r²SCAN+rVV10 gives Ba3Si2P4 in C2/c a mh at 2° to [100] of 0.95 m_0, a hole effective mass at 2° from the normal to the ab plane of 1.8 m_0 and a mh* (∥ b) of 1.9 m_0. r²SCAN+rVV10 gives the Li3PO4(010) (lithiophosphate type)/Ru(0001) interface (remark: this method failed a lab check: a work of adhesion's change between two substrates) a work of separation of 0.83 J m⁻², an interfacial work of adhesion (bounded above by 2γ of the metal) of 0.83 J m⁻² and a contact angle of 138 degrees. r²SCAN+SOC gives conduction-band electrons in dilithium peroxide in Pnma a Seebeck coefficient at 600 K and a carrier concentration of 1e+18 cm⁻³ of -806 μV K⁻¹, a Seebeck coefficient at 600 K and a carrier concentration of 1e+19 cm⁻³ of -608 μV K⁻¹, a Seebeck coefficient at 600 K and a carrier concentration of 1e+20 cm⁻³ of -410 μV K⁻¹ and a Seebeck coefficient at 600 K and a carrier concentration of 1e+21 cm⁻³ of -214 μV K⁻¹. r²SCAN+SOC predicts that electrons in Rb3Au3Sb2 in R-3m has a Seebeck coefficient at 600 K and a carrier concentration of 1e+18 cm⁻³ of -485 μV K⁻¹, a Seebeck coefficient at 600 K and a carrier concentration of 1e+19 cm⁻³ of -293 μV K⁻¹, a Seebeck coefficient at 600 K and a carrier concentration of 1e+20 cm⁻³ of -151 μV K⁻¹ and a Seebeck coefficient at 600 K and a carrier concentration of 1e+21 cm⁻³ of -73 μV K⁻¹. HSE06 predicts that C on N's site next to a vacancy of Ga in wurtzite GaN in P63mc (remark: C_N–v_Ga(0) can rearrange into a lower defect; C_N–v_Ga can rearrange into a lower defect) has a defect magnetic moment μ in the q = 0 state of 0 μB. r²SCAN+rVV10 predicts that amorphous Ge–Si–Te–Se (50 at.% Ge, 14 at.% Si, 15 at.% Te and 21 at.% Se) (remark: a learned potential made the glass; its conductivities tend to be high) has a 300 K min. thermal conductivity (Cahill-Pohl) of 0.44 W m-1 K-1, a glass-limit thermal conductivity from Cahill's formula for T ≫ ΘD of 0.46 W m-1 K-1, a P-wave velocity VP of 3.40 km s⁻¹ and a transverse sound velocity vt of 1.93 km s⁻¹. r2SCAN predicts that Zr2Mn4Al3C3 (zirconium manganese aluminum carbide) in C2/c has a minimum Mn–C interatomic distance of 1.97 Å, a minimum Zr–C interatomic distance of 2.27 Å and an Al–Al nearest-neighbor distance of 2.62 Å. r2SCAN predicts that intermetallic La4RhIn12 in Im-3m has a maximum phonon energy of 22 meV.